First-principles data

## LaRh$_{2}$In$_{4}$ (Pnma)
r²SCAN results
Bader volume averaged over La sites: 22.2 Å³
Bader volume averaged over Rh sites: 22.6 Å³
Bader volume averaged over In sites: 21.0 Å³

## PdTeSe (P3m1)
r²SCAN results
electrical resistivity at 300 K: 26.4 μΩ·cm

## RbSb$_{2}$Se$_{4}$ (P$\bar{1}$)
r2SCAN+rVV10 results
hole effective mass m$_{h}$* at 16° to the [110] axis: 0.64 mₑ
hole effective mass m$_{h}$* at 8° to the [1$\bar{1}$0] axis: 0.92 mₑ
m$_{h}$ at 6° to [001]: 2.0 mₑ

## InGa$_{3}$N$_{2}$As$_{2}$ (R3m), external pressure of 8 GPa
GGA-PBEsol results
volume: 16.3 Å³/atom

## C14H28N2O6 (P-1)
r2SCAN+rVV10 shifted to the HSE06 gap results
absorption threshold for vertical transitions at α = 1 μm⁻¹: 6.85 eV
calculated energy difference ΔE (absorption onset minus band gap): 0.04 eV
absorption threshold for vertical transitions at α = 10 μm⁻¹: 7.65 eV
direct absorption coefficient at 589 nm: 0.00 per μm
ideal solar cell efficiency for a 0.5 μm thick absorber with direct absorption only: 0.0 %

## Al$_{2}$B$_{3}$P$_{4}$Sb (R3m)
vdW-DF-cx results
volume: 16.4 Å³/atom

## NaLiTlPO$_{4}$ (I$\bar{4}$)
r2SCAN+D3(BJ) results
remark: doubtful: it includes the strain energy of another functional's geometry
enthalpy of formation: -2.14 eV/atom

## calcium tungstate (I4$_{1}$/amd), vanadium replacing tungsten, 1/6 substitution
GGA-PBEsol results
substitution energy E$_{sub}$: 1.67 eV

## Sc$_{2}$PtGa$_{3}$ (P3m1)
r²SCAN results
N(E$_{F}$) with SOC: 0.53 per eV per atom

## Mg$_{2}$ScCu$_{3}$ (P4/mmm), at the lattice parameters of Mg$_{2}$ScPd$_{3}$
HSE results
remark: without LO-TO splitting
highest-frequency Γ mode without LO–TO splitting: 278 cm-1

## EuCo$_{9}$Si$_{2}$ (I4$_{1}$/amd)
r²SCAN results
site-resolved magnetic moment (Eu): -6.72 Bohr magnetons
site-resolved magnetic moment (Si): -0.08 Bohr magnetons

## KLiZnSe$_{2}$ (I$\bar{4}$m2)
r2SCAN shifted to the HSE06 gap results
refractive index in the long-wavelength limit: 2.19
electronic part of the relative permittivity (ε$_{el}$): 4.81
real part of the complex refractive index at 589 nm: 2.31
zero-frequency electronic birefringence Δn(0): 0.030
birefringence value (Δn) at λ = 589 nm: 0.036
reciprocal dispersive power: 12